DFT results

1. SnO2 (Fd-3m): CHGNet 0.3.0+D3(BJ) (machine-learned potential) conventional cell volume 707.7 Å³, number of atoms in the cell 24, volume per atom 29.49 Å³
2. SnReS₃Se (P3m1, No. 156): vdW-DF3-opt1 cell volume V 122.6 Å³, number of atoms in the cell 6, volume per atom 20.43 Å³